Calculated properties

- BiMg2GaO6 (R3): r²SCAN electron mass m* in the basal (ab) plane 0.40 m₀, effective mass of electrons along the crystallographic c axis 0.38 m₀
- K2NiRh2O6 (C2/m): r²SCAN+U electron effective mass along [100] 4.9 m₀, electron mass parallel to the b-axis 7.9 m₀
- Ba2PN3 (Cmcm): r²SCAN electron mass parallel to the b-axis 0.55 m₀, electron effective mass along [100] 0.67 m₀, effective mass of electrons along the crystallographic c axis 0.91 m₀
- Rb3SrMg2Cl9 (P-3m1): r²SCAN+rVV10 electron mass m* in the basal (ab) plane 0.40 m₀, effective mass of electrons along the crystallographic c axis 0.39 m₀
- C15H17F2NO2 (P21): r²SCAN+rVV10 electron mass parallel to the b-axis 5.4 m₀, electron effective mass along [100] 15 m₀
- AgSiP (R3m): r²SCAN electron mass m* in the basal (ab) plane 0.18 m₀, effective mass of electrons along the crystallographic c axis 0.22 m₀
- CsTbCdSe3 (Cmcm): r²SCAN+rVV10 electron effective mass along [100] 0.28 m₀, effective mass of electrons along the crystallographic c axis 1.1 m₀, electron mass parallel to the b-axis 1.2 m₀
- C18H24N6O6S2 (P-1): r²SCAN+rVV10 electron effective mass at 6° from the a axis 5.2 m₀, electron effective mass me* (11° off the b-axis) 19 m₀